First-principles data

formula, symmetry, case, functional, remark, result
Al2Se3, Cc, at 600 K, r2SCAN, -, lattice thermal conductivity along the a axis 2.3 W m⁻¹ K⁻¹; κph ∥ b 2.0 W m⁻¹ K⁻¹; κL along c 3.2 W m⁻¹ K⁻¹
Cu2Cr3TiS8, R-3m, at 300 K, r2SCAN, "metallic, and in good metals electrons carry most of the heat; the lattice part leaves out scattering by electrons, so may be too high", lattice heat conductivity 9.4 W m⁻¹ K⁻¹; κ_lat without phonon-isotope scattering 9.4 W m⁻¹ K⁻¹; lattice thermal conductivity of a polycrystal with 100 nm grains 4.0 W m⁻¹ K⁻¹; lattice component of thermal diffusivity 4.4 mm²/s; volumetric heat capacity at constant volume 2.13 MJ/(m³ K); heat-capacity-weighted relative anharmonic linewidth (% of phonon frequency) 1.9
Mg2Ga2Se5, P-3m1, at 600 K, r²SCAN+rVV10, -, lattice thermal conductivity along the a axis 3.5 W m⁻¹ K⁻¹; κph ∥ b 3.5 W m⁻¹ K⁻¹
Ca2CuCoN2, Pmmm, at 300 K, r2SCAN, -, lattice thermal conductivity along the a axis 29 W m⁻¹ K⁻¹; κph ∥ b 20 W m⁻¹ K⁻¹; κL along c 6.2 W m⁻¹ K⁻¹
YbCl2, Pbca, at 300 K, r2SCAN, -, lattice heat conductivity 1.4 W m⁻¹ K⁻¹; κ_lat without phonon-isotope scattering 1.4 W m⁻¹ K⁻¹; lattice thermal conductivity of a polycrystal with 100 nm grains 1.1 W m⁻¹ K⁻¹; lattice component of thermal diffusivity 0.88 mm²/s; volumetric heat capacity at constant volume 1.60 MJ/(m³ K); heat-capacity-weighted relative anharmonic linewidth (% of phonon frequency) 4.0
Ca2GaRhO5, Cmc21, at 300 K, r2SCAN, -, lattice heat conductivity 6.9 W m⁻¹ K⁻¹; κ_lat without phonon-isotope scattering 6.9 W m⁻¹ K⁻¹; lattice thermal conductivity of a polycrystal with 100 nm grains 5.3 W m⁻¹ K⁻¹; lattice component of thermal diffusivity 2.5 mm²/s; volumetric heat capacity at constant volume 2.76 MJ/(m³ K); heat-capacity-weighted relative anharmonic linewidth (% of phonon frequency) 2.0
WTe2, P-6m2, at 300 K, r²SCAN+rVV10, -, lattice thermal conductivity along the a axis 29 W m⁻¹ K⁻¹; κph ∥ b 29 W m⁻¹ K⁻¹; κL along c 0.95 W m⁻¹ K⁻¹
In6TeO12, R-3, at 300 K, r2SCAN, -, lattice heat conductivity 5.2 W m⁻¹ K⁻¹; κ_lat without phonon-isotope scattering 5.2 W m⁻¹ K⁻¹; lattice thermal conductivity of a polycrystal with 100 nm grains 3.1 W m⁻¹ K⁻¹; lattice component of thermal diffusivity 2.0 mm²/s; volumetric heat capacity at constant volume 2.61 MJ/(m³ K); heat-capacity-weighted relative anharmonic linewidth (% of phonon frequency) 2.4
BaYCuCoO5, P4mm, at 300 K, r²SCAN+U, -, lattice thermal conductivity along the a axis 6.0 W m⁻¹ K⁻¹; κph ∥ b 6.0 W m⁻¹ K⁻¹; κL along c 2.6 W m⁻¹ K⁻¹
Ge(PO4)F, Pnma, at 300 K, r2SCAN, -, lattice thermal conductivity along the a axis 9.1 W m⁻¹ K⁻¹; κph ∥ b 12 W m⁻¹ K⁻¹; κL along c 5.6 W m⁻¹ K⁻¹
NiO2, R-3m, at 300 K, r²SCAN+U+rVV10, -, lattice heat conductivity 280 W m⁻¹ K⁻¹; κ_lat without phonon-isotope scattering 340 W m⁻¹ K⁻¹; lattice thermal conductivity of a polycrystal with 100 nm grains 95 W m⁻¹ K⁻¹; lattice component of thermal diffusivity 100 mm²/s; volumetric heat capacity at constant volume 2.76 MJ/(m³ K); heat-capacity-weighted relative anharmonic linewidth (% of phonon frequency) 0.17
SrSiN2, P21/c, at 600 K, r2SCAN, -, lattice heat conductivity 2.6 W m⁻¹ K⁻¹; κ_lat without phonon-isotope scattering 2.6 W m⁻¹ K⁻¹; lattice thermal conductivity of a polycrystal with 100 nm grains 2.4 W m⁻¹ K⁻¹; lattice component of thermal diffusivity 0.96 mm²/s; volumetric heat capacity at constant volume 2.66 MJ/(m³ K); heat-capacity-weighted relative anharmonic linewidth (% of phonon frequency) 4.0
MoO2Te, P-1, at 600 K, r²SCAN+U, "metallic, and in good metals electrons carry most of the heat; the lattice part leaves out scattering by electrons, so may be too high", lattice thermal conductivity along the a axis 3.5 W m⁻¹ K⁻¹; κph ∥ b 3.6 W m⁻¹ K⁻¹; κL along c 2.9 W m⁻¹ K⁻¹
alpha-ZnP2, P43212, at 600 K, r2SCAN, -, lattice heat conductivity 8.9 W m⁻¹ K⁻¹; κ_lat without phonon-isotope scattering 9.1 W m⁻¹ K⁻¹; lattice thermal conductivity of a polycrystal with 100 nm grains 3.6 W m⁻¹ K⁻¹; lattice component of thermal diffusivity 4.4 mm²/s; volumetric heat capacity at constant volume 2.02 MJ/(m³ K); heat-capacity-weighted relative anharmonic linewidth (% of phonon frequency) 1.8
AgGa3As2Se2, P-4m2, at 300 K, r2SCAN, -, lattice heat conductivity 2.3 W m⁻¹ K⁻¹; κ_lat without phonon-isotope scattering 2.3 W m⁻¹ K⁻¹; lattice thermal conductivity of a polycrystal with 100 nm grains 1.8 W m⁻¹ K⁻¹; lattice component of thermal diffusivity 1.4 mm²/s; volumetric heat capacity at constant volume 1.64 MJ/(m³ K); heat-capacity-weighted relative anharmonic linewidth (% of phonon frequency) 2.9
SrCoP2O7, P21/c, at 300 K, r²SCAN+U, -, lattice thermal conductivity along the a axis 2.9 W m⁻¹ K⁻¹; κph ∥ b 2.6 W m⁻¹ K⁻¹; κL along c 2.4 W m⁻¹ K⁻¹